Compound	Symmetry	System	Theory	Remark	Result
Ag3Zn5	Cmmm	-	r2SCAN	metallic, and in good metals electrons carry most of the heat	electronic contribution to the thermal conductivity at 300 K (Wiedemann–Franz law) 120 W/m·K; bulk modulus divided by modulus of rigidity 4.00; longitudinal wave velocity 3.96 km/s; speed of sound (transverse waves) 1.72 km/s; v_m 1.94 km/s; Debye temperature θ_D 233 K; amorphous limit of the lattice thermal conductivity 0.67 W/m·K
Pb3Se4Sn	C2/m	P = 3 GPa	HSE06	-	mean atomic volume 27.4 A^3/atom
C12H12BiBr3N2	P-1	-	r²SCAN+rVV10	-	bulk modulus divided by modulus of rigidity 2.17; longitudinal wave velocity 3.00 km/s; speed of sound (transverse waves) 1.60 km/s; v_m 1.79 km/s; Debye temperature θ_D 228 K; amorphous limit of the lattice thermal conductivity 0.63 W/m·K
Al5PdY	P4/mmm	-	HSE06	doubtful: it includes the strain energy of another functional's geometry	heat of formation -0.61 eV/atom
Cl6LiNpRb	P-31c	-	r²SCAN+rVV10	-	mean atomic volume 30.9 A^3/atom
O14Tl3V5	P31m	-	r2SCAN	-	convex hull distance ΔE_hull 0.0 meV atom⁻¹; cohesive energy E_c 5.40 eV/atom; volumetric mass density 5.36 g/cc; formation enthalpy with spin-orbit coupling -2.215 eV/atom
ErNiGe2	Cmcm	-	r2SCAN	-	heat of formation -0.72 eV/atom
YSc2SnN	P4/mmm	-	r2SCAN	-	real part of the dielectric constant at a wavelength of 633 nm 0.22; ε″(633 nm) 8.3